crystal	space group	theory	result
trigonal Cs3BaMn2Br9	P-3m1	r²SCAN+U+rVV10	m_e* in the ab plane 0.50 m0; m_e* along c 0.54 m0
monoclinic Rb3BiNp2Se6	C2/m	r²SCAN+rVV10	conduction-band effective mass at 5° from [101] 2.9 m0; effective electron mass in the b direction 5.5 m0; m_e* along [10−1] 5.6 m0